Simulation summary

crystal  space group  functional  result
Ca3 Fe1 N3  P6_3/m, #176  DFT-PBEsol  cell volume V 215.7 Å³; number of atoms in the cell 14
Cu1 Ni3 Ti4  P2, #3  DFT-r2SCAN  conventional cell volume (16 atoms) 217.9 Å³
B6 Cr1 Nb4  Cmmm, #65  DFT-PBEsol  unit cell volume 225.0 Å³; number of formula units Z 2
Cs2SO4  Pnma  MS2  cell volume (28 atoms) 571.8 Å³